Q: What does r2SCAN give for BaMg2In2 (space group No. 139)?
A: The wavelength (dip in reflectance) is 440 nm and the reflectance (dip in reflectance) is 41 %.

Task: estimate the LDA result for an ultrathin sheet of PtTe2 (space group No. 12) (thickness 1 layer).
Answer: cleavage energy 0.42 J/m2